First-principles data

Q: What does DFT-r2SCAN give for Mg2SiGeO6 (C2/m)?
A: The mean distance from Si to its 6 nearest neighbours is 1.814 Å and the mean distance from Ge to its 6 nearest neighbours is 1.896 Å.